## rhombohedral ClO3Rb (R3m)
DFT (r2SCAN) results
unit-cell volume (hexagonal axes): 256.8 Å³
number of atoms in the cell: 15
volume per atom: 17.12 Å³

## half-Heusler TiNiSn (F-43m)
MS2 results
unit-cell volume (Z = 4): 201.8 Å³

## orthorhombic AuGaO5Pd2 (Pmmm)
DFT (r2SCAN) results
unit-cell volume: 110.5 Å³
number of formula units Z: 1

## Cs5Na3Te8 (Cm)
DFT-PBEsol results
remark: doubtful: the cells may differ in a second way, such as a distortion that only some of them made, so their differences needn't come from the stated change
unit-cell volume: 1279 Å³
number of atoms in the cell: 32
volume per atom: 39.98 Å³

## Mg4AsBrCl4 (Amm2)
DFT (LDA) results
unit-cell volume (20 atoms): 483.0 Å³

## MgHf2N3I (P4/mmm)
PET-OMat-S (machine-learned potential) results
unit-cell volume: 105.9 Å³
number of atoms in the cell: 7

## orthorhombic ordered Ta0.75Nb0.25S2 (Immm)
DFT (r2SCAN) results
unit-cell volume (24 atoms): 485.4 Å³

## Bi2TaNbO8 (P2)
DFT (r2SCAN) results
unit-cell volume: 159.3 Å³
number of formula units Z: 1

## monoclinic Ru6Ta5Zr (P2/m)
DFT (r2SCAN) results
unit-cell volume: 191.4 Å³
number of formula units Z: 1

## trigonal Al2In (P-3m1)
PET-MAD-S 1.6 (machine-learned potential) results
unit-cell volume: 57.49 Å³
number of atoms in the cell: 3
volume per atom: 19.16 Å³

## orthorhombic CdGeLi2S4 (Pmn2_1)
DFT-PBE results
unit-cell volume (Z = 2): 349.8 Å³

## Nb4N5 (I4/m)
DFT-PBE results
unit-cell volume: 203.6 Å³
number of formula units Z: 2

## monoclinic F4H6N2Sn (P2_1/c)
r2SCAN+rVV10 results
unit-cell volume: 234.8 Å³
number of formula units Z: 2

## monoclinic AlB2Ga2P5 (Cm)
DFT (r2SCAN) results
unit-cell volume (20 atoms): 331.2 Å³

## tetragonal GeIn4P2Te (I-42m)
DFT-PBEsol results
unit-cell volume: 457.8 Å³
number of formula units Z: 2

## Ni3Cu3Sn2 (R-3m)
LAK results
unit-cell volume (hexagonal axes, 24 atoms): 334.4 Å³

## cubic Cr2MgO4 (Fd-3m)
AM05 results
unit-cell volume (56 atoms): 571.8 Å³

## orthorhombic CdHg4SeTe4 (Imm2)
DFT-PBEsol results
unit-cell volume: 663.4 Å³
number of formula units Z: 2

## cubic AlAuHfPd (F-43m)
MS-PBEl results
unit-cell volume (16 atoms): 269.5 Å³
volume per atom: 16.85 Å³

## tetragonal ordered CuIn0.5Ga0.5Te2 (I-4)
DFT (r2SCAN) results
unit-cell volume (16 atoms): 461.0 Å³

## rhombohedral ClCu2HIrLa4Si3 (R3m)
DFT (r2SCAN) results
unit-cell volume (hexagonal axes, 36 atoms): 755.6 Å³

## cubic Al3N4Sc (Pm-3m)
DFT-PBEsol results
unit-cell volume: 73.44 Å³
number of formula units Z: 1

## PbZn5Se4Te2 (P3m1)
PET-OMat-S (machine-learned potential) results
unit-cell volume (12 atoms): 335.9 Å³

## IrRuSe4 (P21/c)
DFT (LDA) results
unit-cell volume: 212.4 Å³
number of atoms in the cell: 12

## cubic Nb3Pd (Pm-3n)
BEEF-vdW results
unit-cell volume (Z = 2): 140.7 Å³
volume per atom: 17.59 Å³

## MnCoNi2 (Pmmm)
CHGNet 0.3.0 (machine-learned potential) results
unit-cell volume (Z = 1): 44.27 Å³

## triclinic Al2CuO4 (P1)
r2SCAN+U results
unit-cell volume (Z = 8): 527.0 Å³

## tetragonal AsGd2O2 (I4/mmm)
DFT (r2SCAN) results
unit-cell volume: 187.8 Å³
number of formula units Z: 2

## SrBi2O4 (C2/m)
r2SCAN+rVV10 results
unit-cell volume (Z = 4): 497.3 Å³

## monoclinic ordered BiOCl0.5Br0.5 (P2_1/m)
SevenNet-0+D3(BJ) (machine-learned potential) results
unit-cell volume: 236.1 Å³
number of atoms in the cell: 12

## Sc8GeP3Te4 (R-3m)
DFT (r2SCAN) results
unit-cell volume (hexagonal axes, 48 atoms): 1069 Å³
volume per atom: 22.27 Å³

## monoclinic O5Sb2 (C2/c)
TM results
unit-cell volume: 323.3 Å³
number of atoms in the cell: 28